Task: estimate the r2SCAN result for Sr3Al2WO9 (P-3m1).
Answer: unit cell volume (15 atoms) 170.4 Å³

Task: estimate the r2SCAN+rVV10 result for NbHfPt2Te8 (C2/m).
Answer: unit cell volume (Z = 2) 660.1 Å³